Computed values

Q: What does r2SCAN meta-GGA give for Mg3Ru [Pm-3m]?
A: The cell volume per atom is 17.7 A^3/atom.